First-principles data

r2SCAN meta-GGA predicts that Y3Rh2Pt in P4/mmm has a volume of the unit cell (6 atoms) of 122.0 Å³.

r2SCAN meta-GGA predicts that Al2TaVO8 in No. 82 has a cell volume V (Z = 2) of 229.4 Å³.